First-principles data

When GeSi3Ti2W2 (space group Pm, #6) is calculated with DFT-r2SCAN, the cell volume is 120.6 Å³ and the number of formula units Z is 1. We ran HSE06+D3 on copper metaborate CuB2O4 and found that its unit cell volume (84 atoms) is 730.8 Å³. When hafnium germanate (HfGeO4) (space group I-4m2, #119) is calculated with SevenNet-0 (machine-learned potential), the cell volume V is 151.9 Å³ and the number of formula units Z is 2. When CaPt2SrZn (space group Imm2, #44) is calculated with DFT-r2SCAN, the volume of the unit cell is 221.4 Å³ and the number of atoms in the cell is 10.